- Au2PtSc in P4mm, No. 99: DFT-r2SCAN reflectivity for light of wavelength 450 nm 49 %, reflectivity for light of wavelength 550 nm 51 %, reflectivity for light of wavelength 633 nm 44 %, reflectivity for light of wavelength 650 nm 43 %
- C11H12O5 in Cc, No. 9: r²SCAN+rVV10 shifted to the HSE06 gap n (E ∥ b, λ = 589 nm) 1.65, refractive index (589 nm, 41° from c) 1.65, RI at 589 nm (vibration direction 44° from a) 1.79